Computed values

formula  symmetry  method  remark  magnetic moment [Bohr magnetons per atom]
Au₂BiSr₂  P4/mbm  PBE  -  0.0
potassium tetrafluoroiodate(III)  I4/mcm  r2SCAN  -  0.0
potassium trichloronickelate(II)  R3̄  r2SCAN  -  0.4
Hf₈La₅Lu₃O₂₈  R3m  r2SCANh  -  0.0
BaBeC₃  P4/nmm  r2SCAN+rVV10  -  0.0
Co₃Fe₁₁Zn₂  Pm3̄m  r2SCAN  -  2.2
C₅Ta₄U  R3̄m  r2SCAN  the magnetic order is undecided  0.0
BaCe₂O₆Sr  Pmn2₁  r2SCAN  -  0.0
BeN₄Si₂Sr  P6̄2c  PBE  -  0.0
Cu₂Eu₃NP₂  R3̄m  r2SCAN  -  2.5
Sc2In3  P4/m  r2SCAN  the magnetic order is undecided  0.1
BrLaTe  Pmmn  r2SCAN+D4  -  0.0